DFT results

formula & space group & method & result \\
\hline
cubic ClI3Li4 & Pm-3m & PET-MAD-S 1.6+D3(BJ) (machine-learned potential) & volume of the unit cell 190.5 Å³; number of formula units Z 1 \\
monoclinic lithium silver fluoride LiAgF4 & C2/c & hybrid DFT (HSE06) & unit cell volume (Z = 4) 307.2 Å³ \\
cubic ordered Ge0.125Si0.875 & P-43m & Tersoff (force field) & conventional cell volume (8 atoms) 162.7 Å³ \\
orthorhombic cesium gold telluride CsAuTe & Pmma & r²SCAN+rVV10 & unit cell volume (6 atoms) 233.3 Å³ \\
monoclinic nickel molybdenum sulfide Ni2MoS5 & C2/m & r²SCAN+rVV10 & cell volume 519.4 Å³; number of formula units Z 4; volume per atom 16.23 Å³ \\
trigonal cadmium aluminum tin oxide CdAl2SnO6 & P-3m1 & r²SCAN+D3(BJ) & unit-cell volume 115.2 Å³; number of formula units Z 1 \\
hexagonal magnesium monosulfide & P6_3mc & DFT (PBE) & volume of the conventional unit cell (Z = 6) 276.7 Å³; volume per atom 23.06 Å³ \\
monoclinic silver nickel selenide AgNiSe3 & C2/m & DFT (r2SCAN) & unit cell volume 405.2 Å³; number of formula units Z 4 \\
orthorhombic PTeY2 & Cmcm & DFT (PBEsol) & cell volume 399.5 Å³; number of formula units Z 4; volume per atom 24.97 Å³ \\
trigonal lanthanum lutetium oxide & P3m1 & PET-OMat-S (machine-learned potential) & cell volume V (Z = 1) 73.51 Å³ \\
rhombohedral gallium vanadium oxide GaVO2 & R-3m & DFT (r2SCAN) & unit-cell volume (hexagonal axes, 12 atoms) 134.8 Å³; volume per atom 11.23 Å³ \\
cubic intermetallic LuPtSn & F-43m & DFT (PBEsol) & cell volume V 272.4 Å³; number of atoms in the cell 12 \\